- Ti₁₀O₁₉ (P1̄): r2SCAN meta-GGA volume of the conventional unit cell (58 atoms) 604.9 Å³, volume per atom 10.43 Å³
- Y₂CuGa (Fm3̄m): PET-OMAD-S (machine-learned potential) volume of the conventional unit cell 339.9 Å³, number of atoms in the cell 16, volume per atom 21.24 Å³